First-principles data

Fe-Co compound FeCo3 (space group P4/mmm, No. 123), (001) slab, terminated by Co over Co and Co / r²SCAN / vacuum work function: 4.39 eV